1. RuNiP [P-62m]: DFT-PBEsol unit cell volume 103.5 Å³, number of atoms in the cell 9, volume per atom 11.50 Å³